Ru7Mo (P-6m2) by MS2 -> conventional cell volume (Z = 1) 108.8 Å³
Ba2TmO3Cl (P4/nmm) by r2SCAN -> unit cell volume 279.6 Å³, number of formula units Z 2
Sc2AlN3 (Immm) by MACE-MPA-0 (machine-learned potential) -> conventional cell volume (Z = 2) 126.1 Å³, volume per atom 10.51 Å³
HfTi2Se (Cmcm) by MACE-MPA-0 (machine-learned potential) -> cell volume (16 atoms) 282.9 Å³
orthorhombic ScLaO3 (Pnma) by HSE06 -> unit cell volume (20 atoms) 265.0 Å³
trigonal Te by optB88-vdW -> unit cell volume 104.1 Å³, number of atoms in the cell 3
Pb2P2Te5 (P-3m1) by sX-LDA -> unit cell volume (Z = 1) 251.0 Å³
Cu4Pt5Ge (P4/m) by r2SCAN -> unit-cell volume (10 atoms) 136.8 Å³
AlGaCaSi2 (P3m1) by r2SCAN -> unit cell volume (Z = 1) 104.8 Å³, volume per atom 20.96 Å³
Pt9FeMn2 (P-3m1) by PET-OMat-S (machine-learned potential) -> volume of the conventional unit cell (12 atoms) 180.6 Å³
In2PAs (P-4m2) by GFN1-xTB (tight binding) -> cell volume 109.0 Å³, number of formula units Z 1, volume per atom 27.25 Å³
HfIr5Cd4 (P4/mmm) by PBEsol -> volume of the conventional unit cell (Z = 1) 164.1 Å³, volume per atom 16.41 Å³
Co2TiSi (Pnma) by r2SCAN -> unit cell volume 195.4 Å³, number of formula units Z 4
ScO(OH) (Cmc21) by HSE06+D3 -> unit cell volume (16 atoms) 164.5 Å³
Ni2Pt2Mo (C2/m) by r2SCAN -> volume of the conventional unit cell (Z = 2) 133.7 Å³
Hf2Se (P63/mmc) by MS-PBEl -> cell volume 123.8 Å³, number of formula units Z 2, volume per atom 20.64 Å³
In2Au (Fm-3m) by PET-OMAD-S (machine-learned potential) -> unit cell volume (Z = 4) 279.6 Å³
Ag (P6/mmm) by PBE -> unit cell volume (3 atoms) 54.53 Å³
V2C (P-3m1) by PBEsol -> unit-cell volume 31.70 Å³, number of atoms in the cell 3, volume per atom 10.57 Å³
NbTi2Te6 (C2/m) by r2SCAN+rVV10 -> volume of the unit cell (18 atoms) 504.4 Å³
BiScOS2 (Ima2) by vdW-DF3-opt1 -> unit-cell volume (Z = 4) 373.0 Å³, volume per atom 18.65 Å³
Ruddlesden–Popper Ta2SrK2O7 by r2SCAN -> conventional cell volume (24 atoms) 344.6 Å³, volume per atom 14.36 Å³
TiSi2O6 (C2/c) by r2SCAN -> volume of the conventional unit cell 419.4 Å³, number of formula units Z 4, volume per atom 11.65 Å³
Al2PdPt8 (C2/m) by PET-MAD-S 1.6 (machine-learned potential) -> unit cell volume 329.2 Å³, number of formula units Z 2